Computed values

Crystal; Symmetry; Method; Result
brucite-type Fe(OH)₂; -; r2SCAN+rVV10; unit cell volume (Z = 1) 40.40 Å³
La₂BI₂; No. 164; DFT-PBE; "unit cell volume 184.8 Å³; number of atoms in the cell 5"
MgLaRhSi₂; No. 119; hybrid DFT (HSE06); "unit cell volume 186.6 Å³; number of formula units Z 2"
Fe₄ZnGe; No. 12; DFT (r2SCAN); unit cell volume (12 atoms) 147.5 Å³